Sr2AgZn in P4/mmm
functional: r2SCAN
field gradient Vzz (Sr): 0.20 ×10²¹ V/m²
field gradient's asymmetry (Sr): 0.00
quadrupole coupling size (Sr): 1.51 MHz
highest NQR line (Sr): 0.251 MHz
field gradient Vzz (Ag): -2.78 ×10²¹ V/m²
field gradient's asymmetry (Ag): 0.00